First-principles data

monoclinic Nb2Fe3Pt4 (space group C2/m) by DFT-r2SCAN -> convex hull distance ΔE_hull 72 meV atom⁻¹, atomization energy per atom 5.96 eV atom⁻¹, DOS at EF 0.60 per eV per atom, γ_bare 12.60 mJ/(mol K²), crystal density 14.17 g/cm^3, formation enthalpy with spin-orbit coupling -0.442 eV atom⁻¹
tetragonal Ba2Mg4In3Ga (space group P-4m2) by DFT-r2SCAN -> convex hull distance ΔE_hull 67 meV atom⁻¹, atomization energy per atom 2.44 eV atom⁻¹, DOS at EF 0.57 per eV per atom, γ_bare 13.4 mJ/(mol K²), crystal density 4.49 g/cm^3